First-principles data

monoclinic Cd₁₁Hg₁₂AgO₂₄ in C2/m, #12 was studied in r2SCANh (remark: the magnetic order is undecided), where its maximum magnetic moment on an individual atom equals 0.47 Bohr magnetons and its magnetic polarization J equals 0.02 T.
triclinic Ga₈Hg₁₄CuAg₈GdS₃₂ in P1, #1 was studied in r2SCAN meta-GGA (remark: the magnetic order is undecided), where its maximum magnetic moment on an individual atom equals 6.97 Bohr magnetons, its magnetic polarization J equals 0.05 T and its ferromagnetic stabilization energy relative to the lowest competing magnetic order equals 0.0 meV per magnetic atom.
Within r2SCAN meta-GGA, hexagonal CoSc₆Te₂ in P-62m, #189 is found to have a maximum magnetic moment on an individual atom of 1.12 Bohr magnetons, a magnetic polarization J of 0.00 T, a magnitude of the spin polarization at the Fermi level of 0.00 % and a ferromagnetic stabilization energy relative to the lowest competing magnetic order of -16 meV per magnetic atom.
tetragonal Co₃Fe₅ in P4/mbm, #127 was studied in r2SCAN meta-GGA, where its maximum magnetic moment on an individual atom equals 3.04 Bohr magnetons, its magnetic polarization J equals 2.45 T, its magnitude of the spin polarization at the Fermi level equals 3 % and its ferromagnetic stabilization energy relative to the lowest competing magnetic order equals 107 meV per magnetic atom.
cubic Rh₂Cu₃CaGe₂O₁₂ in Pn-3, #201 was studied in r2SCAN meta-GGA, where its maximum magnetic moment on an individual atom equals 0.37 Bohr magnetons, its magnetic polarization J equals 0.06 T, its magnitude of the spin polarization at the Fermi level equals 99 % and its ferromagnetic stabilization energy relative to the lowest competing magnetic order equals 9.7 meV per magnetic atom.
hexagonal Ni₁₀LaCa in P6/mmm, #191 was studied in r2SCAN meta-GGA, where its maximum magnetic moment on an individual atom equals 0.57 Bohr magnetons, its magnetic polarization J equals 0.31 T, its magnitude of the spin polarization at the Fermi level equals 62 % and its ferromagnetic stabilization energy relative to the lowest competing magnetic order equals 12 meV per magnetic atom.
Within r2SCAN meta-GGA, orthorhombic MnZrSi₂ in Immm, #71 is found to have a maximum magnetic moment on an individual atom of 2.45 Bohr magnetons, a magnetic polarization J of 0.00 T, a magnitude of the spin polarization at the Fermi level of 0.00 % and a ferromagnetic stabilization energy relative to the lowest competing magnetic order of -40 meV per magnetic atom.
Within r2SCAN+rVV10, trigonal Mn₂GeSe₅ in P-3m1, #164 (remark: the magnetic order is undecided) is found to have a maximum magnetic moment on an individual atom of 3.88 Bohr magnetons, a magnetic polarization J of 0.50 T, a magnitude of the spin polarization at the Fermi level of 82 % and a ferromagnetic stabilization energy relative to the lowest competing magnetic order of 0.0 meV per magnetic atom.
monoclinic MoTaThO₆ in Pc, #7 was studied in r2SCAN+U+rVV10, where its maximum magnetic moment on an individual atom equals 1.64 Bohr magnetons, its magnetic polarization J equals 0.00 T and its ferromagnetic stabilization energy relative to the lowest competing magnetic order equals -18 meV per magnetic atom.
Within r2SCAN meta-GGA, tetragonal Al₂CuV in P4/mmm, #123 (remark: the magnetic order is undecided) is found to have a maximum magnetic moment on an individual atom of 0.42 Bohr magnetons, a magnetic polarization J of 0.00 T, a magnitude of the spin polarization at the Fermi level of 0.00 % and a ferromagnetic stabilization energy relative to the lowest competing magnetic order of -3 meV per magnetic atom.
Within r2SCAN meta-GGA, tetragonal Pt₂Fe in I4/mmm, #139 is found to have a maximum magnetic moment on an individual atom of 3.34 Bohr magnetons, a magnetic polarization J of 1.05 T, a magnitude of the spin polarization at the Fermi level of 41 % and a ferromagnetic stabilization energy relative to the lowest competing magnetic order of 14 meV per magnetic atom.
Within r2SCAN+U, K2NiO2 in I4/mmm is found to have a maximum magnetic moment on an individual atom of 1.36 Bohr magnetons, a magnetic polarization J of 0.00 T and a ferromagnetic stabilization energy relative to the lowest competing magnetic order of -6 meV per magnetic atom.